* RuRhCo (space group P3m1): PBEsol+DMFT electronic specific heat coefficient 27.498 mJ/(mol K²)
* Ti$_{2}$Pt$_{6}$B (space group Fm-3m), with the lattice vectors of Ti$_{2}$Co$_{6}$B: PBEsol+DMFT electronic specific heat coefficient 27.153 mJ/(mol K²)
* Hf2Ru6C (space group Fm-3m): PBEsol+DMFT electronic specific heat coefficient 17.856 mJ/(mol K²)
* V$_{2}$WSi$_{6}$ (space group C222): PBEsol+DMFT electronic specific heat coefficient 12.456 mJ/(mol K²)
* Ni$_{8}$Al$_{2}$P (space group Immm), under uniaxial strain of +1.2% in the [100] direction: PBEsol+DMFT electronic specific heat coefficient 20.80 mJ/(mol K²)
* CoAuCuSn$_{3}$(10-10) surface (space group P-3m1), 3.5 Å thick film: PBEsol+DMFT electronic specific heat coefficient 85.14 mJ/(mol K²)
* La$_{2}$PtNiZn$_{4}$ (space group Amm2): PBEsol+DMFT electronic specific heat coefficient 8.552 mJ/(mol K²)
* MgSc$_{2}$Ru (space group P4/mmm): PBEsol+DMFT electronic specific heat coefficient 4.616 mJ/(mol K²)
* W$_{3}$Ru (space group Immm): PBEsol+DMFT electronic specific heat coefficient 9.056 mJ/(mol K²)
* HfCoCuAl (space group Pmm2): PBEsol+DMFT electronic specific heat coefficient 8.308 mJ/(mol K²)
* Ni3AuS (space group Pm-3m): PBEsol+DMFT electronic specific heat coefficient 27.145 mJ/(mol K²)
* γ-TiAl (space group P4/mmm): PBEsol+DMFT electronic specific heat coefficient 5.780 mJ/(mol K²)
* Hf3NbN4 (space group Pmm2): PBEsol+DMFT electronic specific heat coefficient 12.496 mJ/(mol K²)
* MoRuCoAl (space group Pmmm): PBEsol+DMFT electronic specific heat coefficient 31.812 mJ/(mol K²)
* NbCo2 (space group P63/mmc), -1.5% uniaxial strain along [0001]: PBEsol+DMFT electronic specific heat coefficient 16.683 mJ/(mol K²); vs experiment: unstrained NbCo2 (MgCu2 type, Fd-3m): Sommerfeld coefficient = 18.9 mJ/(mol K²)
* Ta$_{2}$W$_{3}$Mo$_{2}$ (space group R-3m): PBEsol+DMFT electronic specific heat coefficient 6.776 mJ/(mol K²)